Crystal  Symmetry  Case  Method  Result
(10-11) Ni4Co surface  R-3m, #166  outermost layer Ni, subsurface Ni and Co  DFT-r2SCAN  outer atoms move out from slab middle (Ni) -0.12 Å
(010) Pt3B surface  Imm2, #44  outermost layer Pt, subsurface PtB  DFT-r2SCAN  outer atoms move out from slab middle (Pt) -0.10 Å
Fe5Si3  P63/mcm  (10-10) surface, ending in Si over Fe  DFT-r2SCAN  outer atoms move out from slab middle (Si) 0.13 Å
CoSi3P3  P21  (001) surface, ending in Si over SiP  DFT-r2SCAN  outer atoms move out from slab middle (Si) -0.41 Å